Calculated properties

Crystal	Method	Remark	n-type barrier height [eV]	p-type barrier height [eV]
Pd2As/Si(001) metal-semiconductor junction	r²SCAN with HSE06 band edges	this method failed its lab check	0.59	0.53